Calculated properties

r2SCAN + SOC gives conduction-band electrons in K2Sn(NH2)6 in R-3 a peak τ-scaled power factor σS²/τ at 300 K of 2.8 ×10¹⁰ W/(m K² s), a peak τ-scaled power factor σS²/τ at 600 K of 7.7 ×10¹⁰ W/(m K² s) and a peak τ-scaled power factor σS²/τ at 900 K of 14 ×10¹⁰ W/(m K² s).
r2SCAN + SOC predicts that germanium nitride in I-43d has an energy separation of the spin-split valence bands of 0.00 meV and an energy separation of the spin-split conduction bands of 0.00 meV.
DFT-PBEsol predicts that MoIrAu in P21/m has a density of states N(E) averaged over approximately EF ± 0.2 eV of 0.639 states/eV per atom, a Voigt–Reuss–Hill shear modulus of 101.0 GPa, a Young's modulus E in the Hill approximation of 270.8 GPa, a Poisson's ratio (Voigt–Reuss–Hill average) of 0.341, a polycrystalline longitudinal sound velocity of 4.863 km s⁻¹ and a transverse elastic wave velocity in the polycrystal of 2.391 km s⁻¹.
DFT-r2SCAN predicts that VPd6Bi in P4/mmm has a n(V 3d) per atom summed over filled states of 3.6, an EF-referenced center of mass of the occupied V 3d partial DOS of -1.93 eV, a n(Pd 4d) per atom summed over filled states of 9.3, an EF-referenced center of mass of the occupied Pd 4d partial DOS of -3.00 eV, a n(Bi 6s) per atom summed over filled states of 1.7 and an EF-referenced center of mass of the occupied Bi 6s partial DOS of -11.42 eV.
When CuI (F-43m) is measured, the C44 is 18.2 GPa (sphalerite). B3LYP gives γ-CuI in F-43m an elastic stiffness constant C33 of 42.3 GPa, an elastic stiffness constant C44 of 19.7 GPa and an elastic stiffness constant C66 of 19.7 GPa.
DFT-HSE06 predicts that Y2ZrO5 in Cmcm has a calculated minimum vertical band gap of 3.488 eV.
DFT-r2SCAN gives the silver–indium anti-site defect pair in delafossite silver indium oxide in R-3m (charge: 0) a ΔE for site exchange of a nearby atom pair of 3.83 eV.
DFT-r2SCAN predicts that copper(I) phosphide in P-3m1 has a n(Cu 3d) per atom summed over filled states of 9.7, an EF-referenced center of mass of the occupied Cu 3d partial DOS of -3.74 eV, a n(P 3p) per atom summed over filled states of 4.3 and an EF-referenced center of mass of the occupied P 3p partial DOS of -5.26 eV.
DFT-r2SCAN predicts that Lu3Tl5 in Cmcm has a ρλ along the worst axis of 21.9 ×10⁻¹⁶ Ω m².
DFT-r2SCAN predicts that half-Heusler MgPtSb has a calculated band gap including spin-orbit coupling of 0.00 eV.
PET-OMat-S (machine-learned potential) gives Cd3Zn3S2Se4 in P3m1 (+1.6% uniaxial strain along [1-100], other dimensions held) a lowest Γ-point phonon frequency excluding acoustic modes (imaginary reported as negative) of 26.05 cm⁻¹.
DFT-HSE06 gives Li3TaTe4 in P-43m a calculated minimum vertical gap between the valence and conduction bands of 2.79 eV.
DFT-r2SCAN predicts that ordered LaPd2Sb1.5P0.5 in P-4m2 has a DOS at EF with SOC of 0.33 per eV per atom.
DFT-HSE06 predicts that a pair made of sulfur at the arsenic position and tellurium at the arsenic position in gallium arsenide (remark: shallow levels aren't counted) has a highest stable charge state of 2 e.
DFT-r2SCAN gives CaSnV2O8 in C2/m (at 600 K) a frequency below which phonons contribute 50% of κL in 100 nm grains of 74 cm⁻¹ and a frequency below which phonons contribute 90% of κL in 100 nm grains of 355 cm⁻¹.
r2SCAN+U shifted to the HSE06 gap predicts that KFePO4 in P21/c has a n∞ of 1.62, an optical permittivity ε_opt of 2.62, a RI at 589 nm of 1.64, an optical anisotropy Δn in the long-wavelength limit of 0.008, a birefringence at 589 nm of 0.009 and an Abbe number of 48.
r2SCAN+U gives Fe3TiSn2(PO4)6 in R3 an EFG Vzz (Ti) of 0.40 ×10²¹ V/m², a quadrupole asymmetry parameter for titanium of 0.00, a magnitude of e²qQ/h at the Ti site of 2.41 MHz and a highest nuclear quadrupole resonance frequency of titanium of 0.516 MHz.
PET-OMat-S (machine-learned potential) gives phosphorus at the sulfur position (site 1 of 4) in TiMo3S4Se4 in P3m1 (1 in 16) (remark: doubtful: it includes the strain energy of another functional's geometry) an energy of substitution of 1.4 eV.
r2SCAN+U predicts that AgBiCuF6 in C2/c has a n(Cu 3d) per atom summed over filled states of 9.1, a band center ε_3d − E_VBM of occupied Cu states of -3.99 eV, a n(F 2p) per atom summed over filled states of 5.7 and a band center ε_2p − E_VBM of occupied F states of -4.17 eV.
DFT-r2SCAN gives Sc3CoP2 in Pnma a C44 of 80.9 GPa, a C55 of 73.7 GPa and a C66 of 84.5 GPa.
DFT-r2SCAN gives Sc4CS in C2/m a DOS at the Fermi level of 0.59 per eV per atom.
DFT-PBEsol predicts that PuRuB4 in Cmmm (+3% uniaxial strain along [010]) (remark: not the ground state) has an a-axis lattice constant of 7.302 Å, a b-axis lattice constant of 9.652 Å, a c-axis lattice parameter of 3.439 Å, a crystal density of 10.64 g cm⁻³, a mean distance to the closest neighbouring atom of 1.986 Å and a distance from boron to the closest atom in its first coordination shell of 1.750 Å.
DFT-r2SCAN predicts that ordered LaIr2As1.5P0.5 in P-4m2 has a plasma energy ħω_p of 3.29 eV, an rms band velocity at the Fermi level of 4.47 ×10⁵ m/s, a ρ0λ product of 21.4 ×10⁻¹⁶ Ω m², a minimum plasma frequency of 2.44 eV, a Drude plasma energy (maximum over directions) of 3.65 eV and a ρλ along the most favorable axis of 17.4 ×10⁻¹⁶ Ω m².
DFT-r2SCAN predicts that Cu2AgIn in Fm-3m has a n(Cu 3d) per atom summed over filled states of 9.8, an EF-referenced center of mass of the occupied Cu 3d partial DOS of -3.09 eV, a n(Ag 4d) per atom summed over filled states of 9.8, an EF-referenced center of mass of the occupied Ag 4d partial DOS of -5.31 eV, a n(In 5s) per atom summed over filled states of 1.4 and an EF-referenced center of mass of the occupied In 5s partial DOS of -6.35 eV.